| compound | symmetry | case | method | result | measured |
|---|---|---|---|---|---|
| BaPtGe2 | Cmcm, no. 63 | - | r²SCAN | lightness in the CIE L*a*b* color space 70; a* 0.00; b* value 1; CIELAB chroma 1 | - |
| BaCuZn | P-6m2 | - | r²SCAN | unscreened Drude plasma energy 4.84 eV; unscreened plasma energy (minimum over polarisation directions) 4.07 eV; lowest plasmon energy 7.36 eV; localized surface plasmon resonance quality factor −ε_1/ε_2 at 633 nm 1.1; solar energy absorption of an opaque layer 33 %; T_vis of a 10 nm film 42 % | - |
| NiAs-type CrTe | P63/mmc | double counting: fixed, kelvin: 600 | r²SCAN+DMFT at 600 K with a fixed double counting, paramagnetic | PM-state E_gap (DMFT) 0.0 eV; DMFT long-time local moment along one axis in the paramagnetic state, maximum over sites 4.01 Bohr magnetons; max. local √⟨m_z²⟩ (DMFT) 4.14 Bohr magnetons | CrTe (B8_1 (NiAs type), P63/mmc): band gap = 0 eV (metallic, no gap) |
| Ba2MgO3 | C2/c, no. 15 | - | r²SCAN | bulk modulus B_0 78 GPa | - |
| SrPdO3 | Pnma, no. 62 | - | HSE | calculated direct band gap 1.27 eV; calculated energy gap including spin-orbit interaction 1.27 eV | - |
| TlMnNpCl6 | P-31c | - | r²SCAN+U+rVV10 | m_e* (∥ ab) 47 m₀ | - |
| Li2BaMnV2O8 | P-3, no. 147 | - | r²SCAN+U | energy above the hull (EAH) 0.0 meV per atom; theoretical density 4.15 g/cm³ | - |
| Rb3MnO3 | P2_1/c, no. 14 | T/K = 300 | r²SCAN+U | lattice contribution to the thermal conductivity 1.0 W/m-K; isotopically pure κ_ph 1.0 W/m-K; κ_lat (grain size 100 nm) 0.89 W/m-K; thermal diffusivity due to phonons 0.58 mm²/s; volumetric heat capacity at constant volume 1.80 MJ/(m³ K); anharmonic linewidth/frequency (heat-capacity-weighted, %) 4.4 | - |
| C2H14F4O5SZr | P-1, no. 2 | - | r²SCAN+rVV10 | average atomic basin volume of zirconium from Bader analysis 9.6 Å3; average atomic basin volume of hydrogen from Bader analysis 3.5 Å3; average atomic basin volume of carbon from Bader analysis 10.7 Å3; average atomic basin volume of oxygen from Bader analysis 17.7 Å3; average atomic basin volume of sulfur from Bader analysis 14.6 Å3; average atomic basin volume of fluorine from Bader analysis 15.5 Å3 | - |
| HgMg3Se3Te | P3m1, no. 156 | - | B3LYP+SOC | average volume per atom 29.6 A^3/atom | - |
| BaY2WTe6 | Cm | - | r²SCAN | theoretical density 5.59 g/cm³; energy relative to competing phases 179 meV per atom; cohesive energy per atom 4.34 eV/atom; electronic DOS g(E_F) 0.16 per eV per atom | - |
| Sc8PtAg2 | C2/m | - | r²SCAN | maximum spin moment within an atomic sphere 0.23 Bohr magnetons | - |